formula  symmetry  system  functional  remark  result  expt.
hafnium zirconium oxide (Hf2Zr2O)  C2/m, No. 12  -  DFT-PBEsol  -  B_0 137 GPa  -
Ti4S5O  C2  -  DFT-HSE06  -  theoretical bandgap energy 0.00 eV  -
Ag2GeTe3(0 1 0) surface  Cc, No. 9  terminated by Te over GeTe, from the bulk band edges  r²SCAN+rVV10  -  surface ionization potential (IP) 5.05 eV  -
thorium gold silicide (ThAuSi)  P-6m2, No. 187  -  DFT-r2SCAN  -  unscreened plasma frequency 3.49 eV; Fermi velocity v_F (rms) 3.69 ×10⁵ m/s; bulk resistivity × electron mean free path 16.1 ×10⁻¹⁶ Ω m²; ω_p,min 3.35 eV; maximum Drude plasma frequency 3.76 eV; ρλ product along the best axis 12.9 ×10⁻¹⁶ Ω m²  -
Ag7Sn intermetallic  Fm-3m, No. 225  Pb-on-Sn substitution, substituted fraction x = 1/4  DFT-HSE06  -  substitutional energy 0.41 eV  -
cadmium aluminum chloride (CdAlCl4)  P-1, No. 2  2D sheet, 1 monolayer  rev-vdW-DF2  -  cleavage energy 0.17 J/m2  -
PrCd3P3  P63/mmc  -  DFT-r2SCAN  -  in-plane (ab) electron effective mass 0.47 m0; conduction-band effective mass along c 0.85 m0  -
HfTa4WGa4 intermetallic  P4/m, No. 83  spin-orbit: if heavy  the Boltzmann equation for a metal (r²SCAN, scaled by Ziman's formula, with PBEsol's spin-orbit correction)  -  Ziman resistivity ρ_e-ph at T = 77 K (r²SCAN plus SOC correction, if any) 3.90 μΩ-cm  -
MgAu8Zn2 intermetallic  C2/m, No. 12  -  DFT-r2SCAN  -  imaginary part of the interband dielectric function at 0.5 eV 123; imaginary part of the interband dielectric function at 0.75 eV 73; imaginary part of the interband dielectric function at 1 eV 44; imaginary part of the interband dielectric function at 1.25 eV 25; imaginary part of the interband dielectric function at 1.5 eV 16; imaginary part of the interband dielectric function at 2 eV 9.2  -
Mg3MnO4  Pmmm  F substituting for O (site 1 of 3), 1 in 16  PBEsol+DMFT  -  long-time d-shell moment in the paramagnet (maximum over sites) 4.845 μB; highest instantaneous on-site magnetic moment of the d electrons 4.861 μB  -
Pa-3 RuSe2(100)/P6_3mc InN(11-20) stack  -  -  r²SCAN+rVV10 with HSE06 band edges  -  barrier height for holes going from RuSe2 to InN 0.306 eV; barrier height for electrons going from InN to RuSe2 0.848 eV  -
Au3PoO6  C2/m, No. 12  -  DFT-r2SCAN  -  energy separation to the next valence band of the same spin 0.98 eV  -
barium silver germanide (Ba3Ag4Ge2)  C2/m, No. 12  -  DFT-r2SCAN  -  absorption cross section per unit volume of a small sphere in water from 400 to 700 nm 30 μm²/μm³; absorption cross section per unit volume of a small sphere in water from 700 to 1350 nm 5.9 μm²/μm³  -
Ba3SnP3  P21/c  -  r²SCAN+rVV10  -  DOS effective mass m_d* of the conduction band 1.4 m0; conduction-band effective DOS at 300 K 4e+19 cm⁻³; energy distance from the lowest conduction band to the next 0.15 eV; effective mass of holes 0.57 m0; DOS effective mass m*_DOS (holes) 1.1 m0; N_v at 300 K 2.8e+19 cm⁻³  -
Ta4Ni9Cu3 intermetallic  Pmm2, No. 25  -  DFT-r2SCAN  -  V/N 12.2 Å³ per atom  -
Zr13Zn2  P-1  -  DFT-r2SCAN  -  Zn-site V_zz -1.78 ×10²¹ V/m²; EFG asymmetry (Zn) 0.93; magnitude of the Zn quadrupole coupling constant 5.25 MHz; Zn NQR frequency ν_NQR (highest line) 1.40 MHz  -
ZnGeF4  C2/c, No. 15  -  r²SCAN+rVV10  -  formation energy per atom -2.31 eV atom⁻¹  -
alpha-CW2  P-3m1  -  DFT-r2SCAN  -  theoretical bandgap energy 0.00 eV  CW2 (orthorhombic, Pbcn): band gap 0 eV (metallic, no gap)
tantalum nickel carbide (Ta4Ni2C)  Fd-3m, No. 227  -  DFT-r2SCAN  -  V/N 14.0 Å³ per atom  -
Sr(SH)Br  P63mc  -  r²SCAN+rVV10 shifted to the HSE06 gap  -  long-wavelength limit of the optical refractive index n_∞ 1.79; ion-clamped dielectric constant 3.22; n at 589 nm 1.83; static electronic birefringence 0.022; birefringence at a wavelength of 589 nm 0.027; V_d 32  -
Sr3Zn4Sn4 intermetallic  Immm, No. 71  -  DFT-r2SCAN  -  imaginary part of the interband dielectric function at 3 eV 14; imaginary part of the interband dielectric function at 5 eV 5.8  -
SrFeSn3 intermetallic  I4mm, No. 107  Mössbauer hyperfine parameters of 119Sn  DFT-r2SCAN  -  average isomer shift relative to CaSnO3 or SnO2 2.22 mm/s  -
Y2Se2S  Immm, No. 71  -  AMSET without the carriers' screening of phonons (r²SCAN's bands fitted to HSE06's, with spin-orbit coupling)  -  ratio of POP to total scattering rate for holes in the pristine crystal at T = 600 K 99 %; AMSET peak σS² along the most favorable axis divided by σS² along the least favorable axis at equal p-type doping and 600 K 2.8; peak thermoelectric power factor (PF) for holes along the most favorable axis calculated with AMSET at 600 K 3.9 μW/(cm K²); electrical conductivity σ computed with AMSET for 10¹⁹ cm⁻³ hole doping at 600 K 18 S/cm; AMSET carrier mobility at a p-type doping level of 10¹⁹ cm⁻³ and T = 600 K 11 cm²/Vs  -
PtSeO3  P21/m  electrons  r²SCAN + spin-orbit coupling  -  thermopower at 300 K for a doping level of 1e+18 cm⁻³ -649 μV K⁻¹; thermopower at 300 K for a doping level of 1e+19 cm⁻³ -451 μV K⁻¹; thermopower at 300 K for a doping level of 1e+20 cm⁻³ -258 μV K⁻¹; thermopower at 300 K for a doping level of 1e+21 cm⁻³ -97 μV K⁻¹  -
HfRhPtAl  I-4m2  Sc substituting for Hf, 1 in 8  DFT-r2SCAN  -  density of states within about 0.4 eV of the Fermi energy 0.300 states/eV per atom  -
silver niobium fluoride (AgNb2F11)  Ibam, No. 72  -  DFT-r2SCAN  -  Ag-site V_zz -2.26 ×10²¹ V/m²; EFG asymmetry (Ag) 0.45; Nb-site V_zz 17.3 ×10²¹ V/m²; EFG asymmetry (Nb) 0.73; magnitude of the Nb quadrupole coupling constant 133 MHz; Nb NQR frequency ν_NQR (highest line) 21.3 MHz  -
MnCo2Sn intermetallic  Fm-3m, No. 225  (111) plane strained biaxially by +0.5%  MACE-MPA-0 (machine-learned potential)  -  E_strained − E_unstrained 0.757 meV per atom; average in-plane stress (tensile positive) 1.792 GPa  -
molybdenum manganese phosphide (MoMnP)  Pnma, No. 62  -  PBEsol+DMFT at 600 K with a fixed double counting  -  DMFT magnetic-ion character of the band-edge states (lesser of the two edge values, 0 if there is no gap or a broad band defines it) 0.00 %  -
Ta3AlC  Cmcm  (023) surface  DFT-r2SCAN  -  surface energy γ 2.87 J/m2  -
C11H12N2O4S  P-1  -  r²SCAN+rVV10  -  energy above the hull (EAH) 262 meV per atom; cohesive energy per atom 4.81 eV atom⁻¹; mass per unit volume 1.64 g/cm3  -
Ca2Cu4SnSb3  P-4m2  -  DFT-r2SCAN  -  average partial charge on calcium by Bader partitioning 1.44 e; average partial charge on copper by Bader partitioning -0.19 e; average partial charge on tin by Bader partitioning -0.07 e; average partial charge on antimony by Bader partitioning -0.68 e  -
Fm-3m Ag(111)/R-3m UO2F2(0001) interface  -  -  r²SCAN+rVV10 with HSE06 band edges  this method failed a lab check: a barrier's change between two metals on one substrate  electron barrier height 0.866 eV; hole barrier height 3.44 eV  -